Simulation summary

monoclinic NiAg₂CuO₄ (space group #10); PBEsol+DMFT; electronic heat capacity coefficient γ 15.696 mJ/(mol K²)
hexagonal SrCO₃ (space group #176); a learned potential, harmonic, on a structure that the potential relaxed and DFT didn't; ratio of the lowest phonon gap's upper edge to its lower (1 if there is no gap) by a learned potential 2.26; zero-point energy by a learned potential 98.6 meV per atom; vibrational entropy at 298 K by a learned potential 100.0 J/(mol K) [measured: SrCO3 (orthorhombic, Pnma): standard entropy = 97.1 J/(mol K) (298 K)]
Hf2TiVN (space group P4/mmm); PBEsol+DMFT; electronic heat capacity coefficient γ 17.000 mJ/(mol K²)
BeSnSb2 (space group I-42d); r2SCAN+rVV10, harmonic, at constant volume; harmonic heat capacity at 298 K by r2SCAN 89.2 J/(mol K)
tetragonal Tl₂CuCl₂Br₂ (space group #139); PBEsol+DMFT; electronic heat capacity coefficient γ 16.065 mJ/(mol K²)
monoclinic ordered SiTe₁.₅S₀.₅ (space group #5); r2SCAN; mean linear thermal expansion coefficient at 300 K 10.37 10⁻⁶/K; mean Grüneisen parameter at 300 K 0.481; heat capacity at constant pressure at 300 K 67.62 J/(mol K); entropy at 298.15 K 106.74 J/(mol K)
MgCoSiO4 (space group Pnma); r2SCAN+U; isochoric heat capacity (50 K) 9.8 J/(mol K); isochoric heat capacity (100 K) 39.9 J/(mol K); isochoric heat capacity (200 K) 91.7 J/(mol K); isochoric heat capacity (298 K) 121.1 J/(mol K); isochoric heat capacity (600 K) 156.1 J/(mol K); isochoric heat capacity (1000 K) 167.3 J/(mol K)
triclinic Sc₂GeS₅ (space group #2); a learned potential, quasi-harmonic to first order, at constant pressure, without any electrons' part, on a structure that the potential relaxed and DFT didn't; heat capacity at constant pressure at 300 K by a learned potential 177.6 J/(mol K)
orthorhombic TiWMn (space group #63); r2SCAN; energy above hull 64 meV/atom; cohesive energy 5.33 eV/atom; states at Fermi level 0.39 per eV per atom; unenhanced Sommerfeld coefficient 2.79 mJ/(mol K²); density 11.31 g/cm³; formation energy with spin-orbit coupling -0.033 eV/atom
hexagonal CaRh₂Si (space group #194); r2SCAN, harmonic; ratio of the lowest phonon gap's upper edge to its lower (1 if there is no gap) by r2SCAN 1.15; zero-point energy by r2SCAN 35.0 meV per atom; vibrational entropy at 298 K by r2SCAN 126.0 J/(mol K)
monoclinic AuSn (space group #11); r2SCAN; energy above hull 34 meV/atom; cohesive energy 3.44 eV/atom; states at Fermi level 0.40 per eV per atom; unenhanced Sommerfeld coefficient 1.90 mJ/(mol K²); density 11.84 g/cm³; formation energy with spin-orbit coupling -0.095 eV/atom [measured: AuSn (hexagonal, P63/mmc): formation enthalpy = -30.5 kJ/mol, or -0.158 eV/atom (298 K); AuSn (δ, P63/mmc): density = 11.7 g/cm³]
cubic Fe₇Ni (space group #229); r2SCAN; energy above hull 2 meV/atom; cohesive energy 4.71 eV/atom; states at Fermi level 0.30 per eV per atom; unenhanced Sommerfeld coefficient 5.60 mJ/(mol K²); density 8.04 g/cm³